Calculated properties

scandium zinc nitride Sc$_{2}$ZnN in No. 63 by GAM -> density of states within about 0.2 eV of the Fermi energy 0.556 states/eV per atom
Ti-Pd-Al compound TiPd$_{2}$Al in No. 194 by PBEsol -> density of states within about 0.2 eV of the Fermi energy 0.729 states/eV per atom
hafnium silver germanide HfAgGe$_{2}$ in No. 129 by AM05 -> density of states within about 0.2 eV of the Fermi energy 0.386 states/eV per atom
Nb-Ta-Mo compound Nb$_{4}$Ta$_{3}$Mo$_{2}$ in No. 164 by TM (remark: doubtful) -> density of states within about 0.2 eV of the Fermi energy 1.037 states/eV per atom
Sn3S4Te2 in P-3m1, on the lattice of Ti3S4Te2 by mBEEF -> density of states within about 0.2 eV of the Fermi energy 0.391 states/eV per atom
Sr-Ga compound Sr$_{5}$Ga$_{2}$ in No. 15, (100) face, 9.0 Å thick film by optB88-vdW -> density of states within about 0.2 eV of the Fermi energy 1.175 states/eV per atom
Ca-Cu-Al compound CaCuAl in No. 129 by r²SCAN -> density of states within about 0.2 eV of the Fermi energy 0.476 states/eV per atom, unscreened plasma energy averaged over polarisation directions 5.429 eV, in-plane Drude plasma frequency 6.324 eV, c-axis unscreened plasma energy 2.906 eV, ⟨ρλ⟩ (orientational average) 12.20 10⁻¹⁶ Ω m², basal-plane ρλ 9.163 10⁻¹⁶ Ω m²
1T-TiSe$_{2}$ by AM05+SOC -> density of states within about 0.2 eV of the Fermi energy 0.335 states/eV per atom
Co-Ni-Cu compound Co$_{2}$Ni$_{3}$Cu$_{2}$ in No. 107, (100) face, 4.9 Å thick film by PBEsol -> density of states within about 0.2 eV of the Fermi energy 1.193 states/eV per atom, spin polarisation near the Fermi level -73.59 %, largest single-site spin moment (m$_{max}$) 1.914 μB
Ni$_{3}$AsS, (010) surface slab, ~13 Å thick, indexed on the ordered crystal's axes by HSE06 -> density of states within about 0.2 eV of the Fermi energy 0.495 states/eV per atom
Ce-Sn compound CeSn in No. 221 by HSE03 -> density of states within about 0.2 eV of the Fermi energy 1.257 states/eV per atom, spin polarisation near the Fermi level 26.90 %, largest single-site spin moment (m$_{max}$) 1.084 μB
Nb-Cr compound Nb$_{4}$Cr in No. 87 by PBEsol -> density of states within about 0.2 eV of the Fermi energy 1.233 states/eV per atom, G$_{VRH}$ 23.53 GPa, Young's modulus (Voigt–Reuss–Hill average) 67.82 GPa, c$_{11}$ 238.6 GPa, c$_{12}$ 178.1 GPa, c$_{13}$ 156.1 GPa